Calculated properties

linear response in r²SCAN run on RaHg (Cmcm) finished: electron-phonon coupling constant λ (r2SCAN) = 0.50